Computed values

| Crystal | Symmetry | Method | Remark | Highest optical phonon frequency at Γ [cm⁻¹] |
|---|---|---|---|---|
| FeMg4O5 | P21/m | PBEsol+U | without LO-TO splitting | 611 |
| ordered Cd0.5Zn0.5Se | Pmc21 | LDA | without LO-TO splitting | 236 |